DFT results

Compound & Symmetry & Method & T_c (μ* = 0.10, no 4f moments) [K] & T_c (μ* = 0.16, no 4f moments) [K] \\
\hline
LiSmCu2P2 & No. 164 & r²SCAN & 0.00 & 0.00 \\